First-principles data

crystal & space group & system & functional & ε(0) \\
\hline
SnZrO$_{3}$ & R3m, rhombohedral & +1% biaxial strain in the (0001) plane, other dimensions held & DFT (PBEsol) & 25.8 \\